Calculated properties

r2SCAN+rVV10 run on Fe2Pt4SeS3 (Cm) finished: DOS within ~0.2 eV of EF = 0.532 states/eV per atom
r²SCAN run on TiWSiC3 (P3m1), (11-20) face, t_film = 6.3 Å finished: DOS within ~0.2 eV of EF = 0.333 states/eV per atom
r²SCAN run on Cu11Al (P-62m), (10-10) surface, 7.6 Å film (remark: doubtful) finished: DOS within ~0.2 eV of EF = 0.379 states/eV per atom
rev-vdW-DF2 run on ZrSn2Se5Te (P3m1) finished: DOS within ~0.2 eV of EF = 0.194 states/eV per atom
GGA-PBEsol run on ZnPd5Pt4 (Pmmm), (110) face, t_film = 6.7 Å finished: DOS within ~0.2 eV of EF = 1.765 states/eV per atom
GGA-PBEsol run on MnP-type nickel monogermanide, -0.5% uniaxial strain parallel to [001] finished: DOS within ~0.2 eV of EF = 0.270 states/eV per atom, elastic strain energy = 0.160 meV atom⁻¹, uniaxial stress (tension positive) = -0.685 GPa
GGA-PBEsol run on RhIrTa (P63/mmc), (10-10) face, t_film = 15.2 Å finished: DOS within ~0.2 eV of EF = 0.689 states/eV per atom
HSE run on AuAsTe4 (C2/m), +1.5% uniaxial strain along [100] finished: DOS within ~0.2 eV of EF = 0.486 states/eV per atom